First-principles data

Q: What does DFT (r2SCAN) give for Ti₃As₂ [Pnma, no. 62]?
A: The magnetic moment per atom is 0.00 μB per atom.